Simulation summary

crystal & symmetry & system & theory & remark & Seebeck coefficient at 900 K (doping 1e+18 per cm³) [μV/K] & Seebeck coefficient at 900 K (doping 1e+19 per cm³) [μV/K] & Seebeck coefficient at 900 K (doping 1e+20 per cm³) [μV/K] & Seebeck coefficient at 900 K (doping 1e+21 per cm³) [μV/K] \\
\hline
TaAgF$_6$ & P4$_2$/mcm, No. 132 & electron transport & HSE06 + spin-orbit coupling & The electrons are so heavy that they may hop rather than move in bands, which the calculation assumes & -840 & -642 & -444 & -247 \\